GaRu2Ca2Si (P4mm) by OFR2 -> cell volume (6 atoms) 121.2 Å³, volume per atom 20.20 Å³
Au3Se2Br (Cmcm) by r2SCAN+rVV10 -> volume of the unit cell 594.7 Å³, number of formula units Z 4
Zn4Ni15Fe (P4/mmm) by r²SCAN -> volume of the conventional unit cell (Z = 1) 219.4 Å³
La2SnI2 (P-3m1) by HSE06+D3 -> cell volume V (5 atoms) 205.0 Å³
Li3NiF4 (I4/mmm) by r2SCAN+U -> unit-cell volume 149.3 Å³, number of formula units Z 2
La2TaNbO8 (C2) by PET-OMat-S+D3(BJ) (machine-learned potential) -> cell volume 332.4 Å³, number of formula units Z 2
CdPbTe2 (P3m1) by rVV10 -> cell volume 284.4 Å³, number of atoms in the cell 8
plattnerite (lead dioxide) by GGA-PBEsol -> unit-cell volume 85.18 Å³, number of atoms in the cell 6
BiAc2Li4K2Sb3 (Cm) by HSE -> unit-cell volume 739.1 Å³, number of atoms in the cell 24
Ru2MnAs (Fm-3m) by HSE -> unit cell volume (Z = 4) 214.5 Å³
NiAu2In (P4/mmm) by r2SCAN+rVV10 -> unit cell volume (Z = 1) 65.31 Å³
AgCl3 (R-3m) by GGA-PBEsol -> volume of the unit cell (hexagonal axes, Z = 3) 303.8 Å³
B3AlP3As (Amm2) by OFR2 -> volume of the unit cell 230.6 Å³, number of formula units Z 2, volume per atom 14.41 Å³
IrRbS2 (R-3m) by r²SCAN -> volume of the unit cell (hexagonal axes) 253.7 Å³, number of atoms in the cell 12
RhReHf2 (P4/mmm) by rSCAN -> cell volume (Z = 1) 69.18 Å³
Zn3Hg2Te5 (I-42d) by r2SCAN+rVV10 -> unit cell volume 2443 Å³, number of formula units Z 8
Be2Si2Bi3Sb (C2) by optPBE-vdW -> conventional cell volume (16 atoms) 438.3 Å³, volume per atom 27.40 Å³
W2GeSi (P-6m2) by PET-OMat-S (machine-learned potential) -> unit cell volume 61.96 Å³, number of formula units Z 1, volume per atom 15.49 Å³
Pt5MoTa2 (Cmmm) by GGA-PBEsol -> unit cell volume 246.3 Å³, number of formula units Z 2
Lu2AlGaO6 (R3) by MACE-MPA-0 (machine-learned potential) -> unit cell volume (hexagonal axes) 330.4 Å³, number of atoms in the cell 30
InAlN2 (P-4m2) by GGA-PBEsol -> volume of the unit cell 51.08 Å³, number of formula units Z 1
Zn2SSe (R3m) by MACE-MPA-0+D3(BJ) (machine-learned potential) -> volume of the unit cell (hexagonal axes) 506.7 Å³, number of formula units Z 6
CSi3 (P-4m2) by GGA-PBE -> conventional cell volume (4 atoms) 59.43 Å³
AlLiSiTeSe3 (P1) by r2SCAN+rVV10 -> unit-cell volume (Z = 1) 178.2 Å³
HfAgCuP2 (Cm) by PET-OMat-S (machine-learned potential) -> volume of the unit cell (10 atoms) 172.9 Å³, volume per atom 17.29 Å³
B3Al2As5 (C2) by MACE-MPA-0 (machine-learned potential) -> volume of the unit cell 346.6 Å³, number of formula units Z 2
C10H15NO2 (P-1) by r2SCAN+rVV10 -> volume of the conventional unit cell (Z = 2) 462.6 Å³, volume per atom 8.260 Å³
Sn2NiAg4Au (Amm2) by SevenNet-0 (machine-learned potential) -> cell volume V 295.1 Å³, number of formula units Z 2
Au2Mn (I4/mmm) by OFR2 -> unit cell volume (6 atoms) 97.06 Å³, volume per atom 16.18 Å³
Ti3Co2O8 (C2/m) by r²SCAN -> unit cell volume (Z = 2) 279.8 Å³, volume per atom 10.76 Å³
ZrSiS4 (I41/amd) by SevenNet-0 (machine-learned potential) -> volume of the conventional unit cell 521.2 Å³, number of atoms in the cell 24, volume per atom 21.72 Å³
AuCsTe (R-3) by r2SCAN+rVV10 -> conventional cell volume (hexagonal axes) 2280 Å³, number of atoms in the cell 54, volume per atom 42.23 Å³